Simulation summary

Q: What does r2SCAN give for Ba2PdIn3 in Cm?
A: The interband ε2 (3 eV) is 12 and the interband ε2 (5 eV) is 4.6.

Q: What does r2SCAN give for Ta3ReRu in P4/mmm?
A: The interband ε2 (0.5 eV) is 63, the interband ε2 (0.75 eV) is 47, the interband ε2 (1 eV) is 34, the interband ε2 (1.25 eV) is 34, the interband ε2 (1.5 eV) is 30 and the interband ε2 (2 eV) is 30.

Task: estimate the r2SCAN result for Sr3Pd7In2 in R-3m.
Answer: interband ε2 (3 eV) 8.4 and interband ε2 (5 eV) 5.0

Q: What does r2SCAN give for LuPt2Si2 in P4/nmm?
A: The interband ε2 (0.5 eV) is 43, the interband ε2 (0.75 eV) is 20, the interband ε2 (1 eV) is 14, the interband ε2 (1.25 eV) is 16, the interband ε2 (1.5 eV) is 18 and the interband ε2 (2 eV) is 11.

Q: What does r2SCAN give for Sc2Ni2Sn in Immm?
A: The interband ε2 (3 eV) is 13 and the interband ε2 (5 eV) is 8.3.

Task: estimate the r2SCAN result for Y4TiRh5 in P4/mmm.
Answer: interband ε2 (3 eV) 13 and interband ε2 (5 eV) 9.3

Task: estimate the r2SCAN result for WRu3 in Pmm2.
Answer: interband ε2 (3 eV) 31 and interband ε2 (5 eV) 14

Task: estimate the r2SCAN result for ScMn2Ni9 in P4/mmm.
Answer: interband ε2 (3 eV) 20 and interband ε2 (5 eV) 8.3

Task: estimate the r2SCAN result for Mg6Rh2Ag in P-3m1.
Answer: interband ε2 (3 eV) 13 and interband ε2 (5 eV) 4.5

Q: What does r2SCAN give for ScPdGe in Pnma?
A: The interband ε2 (3 eV) is 10 and the interband ε2 (5 eV) is 8.6.

Q: What does r2SCAN give for ordered TiGe0.25Si0.75 in P21/m?
A: The interband ε2 (3 eV) is 12 and the interband ε2 (5 eV) is 12.

Q: What does r2SCAN give for BaIn3Ga in I4mm?
A: The interband ε2 (3 eV) is 14 and the interband ε2 (5 eV) is 4.1.

Q: What does r2SCAN give for Ca4Ag2O in I4/mmm?
A: The interband ε2 (0.5 eV) is 32, the interband ε2 (0.75 eV) is 26, the interband ε2 (1 eV) is 29, the interband ε2 (1.25 eV) is 28, the interband ε2 (1.5 eV) is 14 and the interband ε2 (2 eV) is 6.7.

Q: What does r2SCAN+rVV10 give for GaSnSe in R-3m?
A: The interband ε2 (3 eV) is 4.4 and the interband ε2 (5 eV) is 13.

Q: What does r2SCAN give for BaPt2O4 in I41/a?
A: The interband ε2 (3 eV) is 1.5 and the interband ε2 (5 eV) is 3.7.

Task: estimate the r2SCAN result for UNpFeIr in F-43m.
Answer: interband ε2 (0.5 eV) 40, interband ε2 (0.75 eV) 46, interband ε2 (1 eV) 53, interband ε2 (1.25 eV) 53, interband ε2 (1.5 eV) 55 and interband ε2 (2 eV) 44